Computed values

- Cs2SnI6 (Fm-3m): r2SCAN+rVV10 m$_e$* 0.23 mₑ